Simulation summary

## Ga4 N1 P3 in Amm2, neutral N vacancy, 32-atom simulation cell
PBE results
remark: doubtful
total spin magnetic moment of the cell: 0.184 Bohr magnetons
maximum local spin moment: 0.033 Bohr magnetons

## potassium sodium phosphide KNa₂P in Fm-3m
a fit to the RPA's screening (on r2SCAN's bands) results
inverse screening radius: 1.10 Å⁻¹